First-principles data

According to DFT-r2SCAN, a (100)-oriented Ti4CN3 surface (Pm-3m) has a surface formation energy of 1.52 J m⁻².
At the DFT-r2SCAN level, a (001) slab of Nb3B4 (niobium boride) (Immm) (outermost layer Nb, subsurface B) shows a surface formation energy of 3.22 J m⁻².
According to DFT-r2SCAN, a (10-1)-oriented double perovskite Ca2ScNbO6 surface has a surface formation energy of 1.29 J m⁻².
According to DFT-r2SCAN, a (11-1)-oriented ZrTi3CrMn3Fe4 surface (Cm) has a surface formation energy of 2.33 J m⁻².